First-principles data

At the r2SCAN+rVV10 with HSE06 band edges level, a V_Mg center in cubic ordered Mg0.75Zn0.25Te [P-43m] (remark: further charges may be stable) shows a N_unpaired (q = +3) of 1, a N_unpaired (q = +2) of 0.00, a N_unpaired (q = 0) of 0.00, a N_unpaired (q = -1) of 1 and a N_unpaired (q = -2) of 0.00. At the r2SCAN with HSE06 band edges level, Co vacancy in YCoO3 [Pnma] (remark: further charges may be stable) shows a N_unpaired (q = -1) of 0.00, a N_unpaired (q = -2) of 1 and a N_unpaired (q = -3) of 0.00. According to r2SCAN with HSE06 band edges, an Al_La center in Ruddlesden-Popper Al2La2O7Sr has a N_unpaired (q = +1) of 1 and a N_unpaired (q = 0) of 0.00. According to r2SCAN+rVV10 with HSE06 band edges, a V_Al center in orthorhombic AlGaSe5Sr2 [Cmc2_1] (remark: further charges may be stable) has a N_unpaired (q = +2) of 1, a N_unpaired (q = +1) of 0.00, a N_unpaired (q = -2) of 1 and a N_unpaired (q = -3) of 0.00. At the r2SCAN with HSE06 band edges level, a C_O center in tetragonal Cu2MgO4 [I4_1/a] (remark: further charges may be stable) shows a N_unpaired (q = +3) of 1 and a N_unpaired (q = +1) of 1. According to r2SCAN with HSE06 band edges, a Sb_Te center in orthorhombic CaO8TeZr2 [Cmmm] (remark: further charges may be stable) has a N_unpaired (q = 0) of 1 and a N_unpaired (q = -1) of 0.00. According to r2SCAN with HSE06 band edges, an Al_Ge center in trigonal BaGe4O9 [P321] (Wyckoff position 1a (0, 0, 0)) has a N_unpaired (q = +1) of 2, a N_unpaired (q = 0) of 1 and a N_unpaired (q = -1) of 0.00. According to r2SCAN+rVV10 with HSE06 band edges, a Fe_Mg center in tetragonal Cd2HgMgSe4 [I-42m] has a N_unpaired (q = +1) of 5 and a N_unpaired (q = 0) of 4. According to r2SCAN with HSE06 band edges, a V_S center in hexagonal KNbS2 [P6_3/mmc] has a N_unpaired (q = 0) of 0.00 and a N_unpaired (q = -1) of 1. According to r2SCAN+rVV10 with HSE06 band edges, a V_Mg center in cubic ordered Mg0.25Cd0.75S [P-43m] (remark: further charges may be stable) has a N_unpaired (q = +4) of 0.00, a N_unpaired (q = +2) of 0.00, a N_unpaired (q = -1) of 1 and a N_unpaired (q = -2) of 0.00. At the r2SCAN with HSE06 band edges level, Li on Ta's site in LiTaO3 [Pnma] (remark: further charges may be stable) shows a N_unpaired (q = 0) of 0.00, a N_unpaired (q = -1) of 1 and a N_unpaired (q = -4) of 0.00. At the r2SCAN with HSE06 band edges level, a Si_As center in cristobalite-type AsBO4 (remark: further charges may be stable) shows a N_unpaired (q = 0) of 1 and a N_unpaired (q = -1) of 0.00. According to r2SCAN with HSE06 band edges, a N_O center in M-LiO8Ta3 (Wyckoff position 8f (0.12, 0.32, 0.08)) has a N_unpaired (q = +2) of 1, a N_unpaired (q = +1) of 0.00 and a N_unpaired (q = -1) of 0.00. At the r2SCAN with HSE06 band edges level, a vanadium-on-Mg substitution in T2-Al2C2Mg shows a N_unpaired (q = +2) of 1, a N_unpaired (q = +1) of 2 and a N_unpaired (q = 0) of 3. At the r2SCAN with HSE06 band edges level, a Sr_i center in orthorhombic GeO4Sr2 [Pna2_1] (remark: further charges may be stable) shows a N_unpaired (q = +2) of 0.00 and a N_unpaired (q = +1) of 1. At the r2SCAN+rVV10 with HSE06 band edges level, an As_Se center in monoclinic CsSe3Te [P2_1/c] (reduced coordinates (0.45, 0.2, 0.58), position 4e) (remark: further charges may be stable) shows a N_unpaired (q = 0) of 1 and a N_unpaired (q = -1) of 0.00.